- ScHfIrPtSb2 in Pmm2: r2SCAN+rVV10 ΔH_f -1.16 eV atom⁻¹